1. orthorhombic Zn2SiO5 (Imm2, orthorhombic): r²SCAN cell volume V 433.9 Å³, number of atoms in the cell 32